Computed values

| crystal | symmetry | case | functional | remark | result |
|---|---|---|---|---|---|
| InLa8 | C2/m | - | DFT (r2SCAN) | - | permittivity at 633 nm (ε1) -15; permittivity at 633 nm (ε2) 25 |
| LaTiSbO6 | P312 | - | DFT (r2SCAN) | - | volume 13.6 Å³/atom |
| Zr6NbBi2 | P-62m | - | DFT (r2SCAN) | - | bulk modulus 101 GPa |
| BaSi7P10 | P1 | 300 K | DFT (r2SCAN) | - | frequency below which heat is carried (50%) 43 cm-1; frequency below which heat is carried (90%) 194 cm-1 |
| SmCsS2 | P63/mmc | - | r2SCAN+rVV10 | 4f levels left out | gap slope with pressure -36.6 meV/GPa; calculated gap slope with log volume 1.67 eV; calculated least direct gap slope with log volume 2.24 eV; hydrostatic bulk modulus 45.5 GPa |
| ordered AlP0.8As0.2 | I-4m2 | - | DFT-LDA | - | hole mass (harmonic mean over directions) 0.341 m_e |
| Hf6CN5 | C2/m | - | DFT (r2SCAN) | - | shear modulus 177 GPa; Young's modulus 436 GPa |
| La2PtAs2 | P63/mmc | - | r2SCAN+rVV10 | - | shear modulus 42.1 GPa; Young's modulus 110 GPa; Poisson ratio 0.31; density 8.23 g/cm³; hydrostatic bulk modulus 93.4 GPa; universal anisotropy index 0.17 |
| VBaKF6 | P3m1 | - | r2SCAN+U | - | magnetisation 0.18 T |
| ZnSr2 | I4/mmm | - | hybrid DFT (HSE06) | doubtful | density of states within about 0.2 eV of the Fermi level 0.869 states/eV per atom; mean Fermi velocity 3.938 10⁵ m/s |
| La3Cu2Ge4 | C2/m | - | r2SCAN, from the optical spectrum | - | plasma energy of the free electrons 2.68 eV |
| LaNaK2F6 | I4/m | - | DFT (PBEsol) | doubtful | hole mass (harmonic mean over directions) 3.903 m_e |